DFT results

[r2SCAN meta-GGA] L12 Cu3Zn: magnetic moment = 0.00 Bohr magnetons per atom
[r2SCAN + SOC] ferroelectric orthorhombic ZrO2, electrons as charge carriers: Seebeck coefficient S at T = 900 K and doping concentration 1e+18 cm⁻³ = -857 μV K⁻¹, Seebeck coefficient S at T = 900 K and doping concentration 1e+19 cm⁻³ = -658 μV K⁻¹, Seebeck coefficient S at T = 900 K and doping concentration 1e+20 cm⁻³ = -460 μV K⁻¹, Seebeck coefficient S at T = 900 K and doping concentration 1e+21 cm⁻³ = -262 μV K⁻¹
[r2SCAN meta-GGA] monoclinic Pd2InTe [P21/c]: atomic volume = 21.0 A^3/atom
[r2SCAN meta-GGA] Rh3Ge2 [P-3m1]: ε2 at 3 eV excluding the intraband (Drude) term = 14, ε2 at 5 eV excluding the intraband (Drude) term = 8.9
[r2SCAN meta-GGA] monoclinic Cr2V2O2(BO4)(PO4) [C2]: maximum altermagnetic spin splitting = 0.45 eV, avg. altermagnetic splitting ΔE_avg = 0.085 eV, energy gain of the most stable altermagnetic configuration over the lowest non-altermagnetic one = 1.7 meV per magnetic atom
[r2SCAN meta-GGA] Ba2Sr2In3 [R-3m]: spontaneous magnetization = 0.040 T, spin polarization P at the Fermi energy = -85 %
[r2SCAN meta-GGA] orthorhombic Ca2YAu3 [Cmmm]: unscreened Drude plasma frequency ħω_p = 5.43 eV, minimum unscreened plasma energy over polarizations = 4.46 eV, energy of the lowest-lying plasmon = 11.07 eV, plasmonic figure of merit −ε′/ε″ at 633 nm = 1.7, αs (opaque sample) = 32 %, daylight transmission at 10 nm thickness = 64 %
[r2SCAN meta-GGA] tetragonal La2MgCoAl [P4/mmm]: ε2 at 0.5 eV excluding the intraband (Drude) term = 73, ε2 at 0.75 eV excluding the intraband (Drude) term = 60, ε2 at 1 eV excluding the intraband (Drude) term = 39, ε2 at 1.25 eV excluding the intraband (Drude) term = 36, ε2 at 1.5 eV excluding the intraband (Drude) term = 25, ε2 at 2 eV excluding the intraband (Drude) term = 14